1. PtNiFe2 [#119]: DFT-PBE conventional cell volume 102.2 Å³, number of atoms in the cell 8, volume per atom 12.77 Å³
2. Fe2Na3N4 [#2]: DFT-r2SCAN volume of the unit cell 242.8 Å³, number of formula units Z 2, volume per atom 13.49 Å³
3. Cd6TeS5 [#157]: Stillinger-Weber (force field) conventional cell volume 314.3 Å³, number of atoms in the cell 12
4. Cu3Mn5 [#123]: DFT-r2SCAN unit cell volume 106.8 Å³, number of atoms in the cell 8, volume per atom 13.35 Å³
5. Zn2MnTe3 [#44]: MACE-MPA-0 (machine-learned potential) (remark: not the ground state) unit cell volume 369.1 Å³, number of atoms in the cell 12
6. Hg6S5Se [#156]: DFT (LDA) volume of the conventional unit cell 304.0 Å³, number of atoms in the cell 12, volume per atom 25.33 Å³
7. ULi4Na2O6 [#164]: DFT-HSE06 cell volume V (Z = 1) 172.1 Å³, volume per atom 13.24 Å³
8. AuAgCl4 [#15]: HSE06+D3(BJ) volume of the conventional unit cell (24 atoms) 577.2 Å³, volume per atom 24.05 Å³
9. CuAu-I-type PtMn: DFT-r2SCAN unit-cell volume (Z = 1) 29.38 Å³
10. monoclinic CuO [#15]: AM05 volume of the unit cell 85.92 Å³, number of formula units Z 4
11. PtBe2Cs2Se4 [#36]: r2SCAN+rVV10 unit cell volume 922.0 Å³, number of formula units Z 4
12. Ni10CoMn [#12]: MEAM (force field) cell volume V (24 atoms) 265.6 Å³